Calculated properties

| Formula | Symmetry | Theory | Remark | Result |
|---|---|---|---|---|
| Pb2Sn4Se3Te3 | P2/m | LDA | - | volume of the conventional unit cell 341.9 Å³; number of formula units Z 1 |
| BiSAt | P2_1/m, monoclinic | LDA | - | volume of the conventional unit cell 206.1 Å³; number of atoms in the cell 6 |
| Cd4S3Te | R3m, rhombohedral | Stillinger-Weber (force field) | - | volume of the conventional unit cell (hexagonal axes) 645.0 Å³; number of formula units Z 3 |
| BiIn2FeO6 | R3, rhombohedral | HSE06 | not the ground state | volume of the conventional unit cell (hexagonal axes) 386.2 Å³; number of formula units Z 3 |
| ScSn2 | I4_1/amd, tetragonal | r²SCAN | - | volume of the conventional unit cell (Z = 8) 564.7 Å³ |
| GaAlSb2 | P-4m2 | PBE+D3(BJ) | - | volume of the conventional unit cell 117.0 Å³; number of formula units Z 1 |
| CsVOBrCl3 | P1, triclinic | PBEsol | - | volume of the conventional unit cell (Z = 1) 196.6 Å³ |
| cubic antiperovskite Sr3SiO | Pm-3m | MACE-MPA-0 (machine-learned potential) | - | volume of the conventional unit cell (5 atoms) 128.5 Å³; volume per atom 25.71 Å³ |
| Mn3Co5 | Im-3m, cubic | MEAM (force field) | - | volume of the conventional unit cell 180.5 Å³; number of formula units Z 2 |
| Sr2N | R-3m, rhombohedral | LDA | - | volume of the conventional unit cell (hexagonal axes) 241.5 Å³; number of atoms in the cell 9 |
| TiVN | P4/nmm, tetragonal | SevenNet-l3i5 (machine-learned potential) | - | volume of the conventional unit cell (6 atoms) 66.45 Å³ |
| WPt3CuAg | I4/mmm | EAM (force field) | - | volume of the conventional unit cell (24 atoms) 358.8 Å³ |